Computed values

Ba3Hf2Nb2O12 (Pn-3m), ion: Cu, by: interstitial, directions: 1; HSE06 (on a learned potential's structures, which DFT didn't relax again where its forces were small, with any size correction from that potential's own relaxations, and in HSE06's lattice); HSE06 diffusion barrier for interstitial copper along the most favourable path: 3.99 eV
NaY(PO4)F (C2/m, #12), V(O) center, site 4i at 0.24 0 0.99; r2SCAN with HSE06 band edges; zero-phonon line energy E_ZPL for capture of an electron by the defect with charge +2: 4.02 eV; relaxation energy for electron capture in charge state +2: 3.40 eV; average phonon energy for electron capture in charge state +2: 19 meV; lower bound to the Huang-Rhys S factor for electron capture at a centre in charge state +2: 175.4; classical nonradiative multiphonon (NMP) barrier for electron capture in charge state +2: 0.03 eV
1:2 ordered perovskite Ba3CoNb2O9; r2SCAN+U; axial strain εa (%) at a volume strain of 1%: 0.34; percentage change in lattice constant c for a volume change of 1%: 0.32
NaCrSe2 (R3m, #160), As(Se) center (site 2 of 2), 1 in 14; SevenNet-0 (machine-learned potential); energy of substitution: 1.62 eV
Ge5As2Te8 (0001) (P-3m1, #164), Te termination above As; r2SCAN+rVV10; surface energy σ: 0.18 J m⁻²
Ti3Ga4 (11-3) (P2/m, #10); r2SCAN; Ead (intact CH4, r2SCAN): -0.10 eV
TcP3 (100) (Pnma) covered by Au2O3 (010) (Fdd2); r2SCAN+rVV10; separation work: 3.26 J m⁻²; shortest film–substrate distance: 1.51 angstrom; interfacial dipole: 1.15 eV
AgIn2PSe2 (I-4m2, #119), N(Se) center, in the growth that favours it most; r2SCAN+rVV10 with HSE06 band edges (remark: further charges may be stable); formation energy with the Fermi level at midgap: 3.25 eV
SrFeAl4 (Pmma, #51); r2SCAN; logarithmic derivative of the magnetic moment with respect to volume: 1.21; bulk modulus −V(∂P/∂V): 54.3 GPa
Gd(NO3)(OH)2 (P21, #4); r2SCAN+rVV10 and HSE06 (remark: signs depend on the cell's orientation); piezo constant e34: 0.17 C m⁻²; piezo constant e36: -0.06 C m⁻²
TlPr(SeO3)2 (C2/c, #15); HSE06 (remark: 4f levels left out); calculated minimum direct band gap: 4.86 eV; calculated band gap with SOC: 4.77 eV; calculated lowest direct energy gap with spin–orbit effects: 4.79 eV
LiLaCd2O4 (Cmcm, #63); r2SCAN; E above hull: 40 meV/atom; atomization energy per atom: 4.49 eV/atom; calculated density: 6.97 g/cm^3